When cubic CaScNi4 in #216 is calculated with DFT (r2SCAN), the Sc 3d electron count per atom (filled states) is 2.0, the band center ε_3d − E_F of occupied Sc states is -2.11 eV, the Ni 3d electron count per atom (filled states) is 8.9 and the band center ε_3d − E_F of occupied Ni states is -1.84 eV.